Within r2SCAN+rVV10, Cu3Au (111)/CrB-structured VB (111) is found to have an interface separation energy of 3.23 J/m^2, an adhesion energy W_ad (capped at twice the metal's surface energy) of 3.23 J/m^2, a contact angle θ of 10 degrees and a vertical distance across the interface of 1.71 Å.
Within r2SCAN meta-GGA, GaNb2Pd (space group P4/mmm) is found to have a magnitude of C_Q(Pd) of 92.0 MHz, a highest-frequency Pd NQR line of 27.6 MHz, a Ga-site V_zz of -6.65 ×10²¹ V/m², an EFG asymmetry (Ga) of 0.00, a magnitude of C_Q(Ga) of 27.5 MHz and a highest-frequency Ga NQR line of 13.8 MHz.